DFT results

compound & space group & method & D_calc [g/cm3] & formation energy with respect to competing phases [meV atom⁻¹] & cohesive energy per atom [eV atom⁻¹] & density of states at the Fermi energy [per eV per atom] \\
\hline
Pd6CuTe & Fm-3m & r²SCAN & 11.20 & 72 & 3.96 & 0.92 \\